Simulation summary

Compound	Symmetry	System	Functional	Result
In3Te	R-3m, #166	spin-orbit: if heavy	the Boltzmann equation for a metal (on r2SCAN's electron-phonon coupling, with PBEsol's spin-orbit correction)	phonon-limited electrical resistivity at room temperature (r2SCAN, including any spin-orbit correction) 25.14 micro-ohm cm; r2SCAN electron-phonon resistivity at room temperature in the lowest-resistivity direction, including any SOC correction 23.57 micro-ohm cm; resistivity anisotropy ρ_max/ρ_min (r2SCAN, with any spin-orbit correction) 1.10; electron λ_mfp (300 K, r2SCAN, any SOC correction applied) 6.2 nm; Drude relaxation time at room temperature (r2SCAN, with any spin-orbit correction) 5.5 fs; ρ(300 K) for 8 nm × 8 nm wire (r2SCAN, SOC-corrected where applicable) 40.3 micro-ohm cm
Sc3NiC4	Immm	spin-orbit: if heavy	phonons alone in r2SCAN, at 300 K	phonon-limited electrical resistivity at room temperature (r2SCAN, including any spin-orbit correction) 34.53 micro-ohm cm; electron λ_mfp (300 K, r2SCAN, any SOC correction applied) 9.4 nm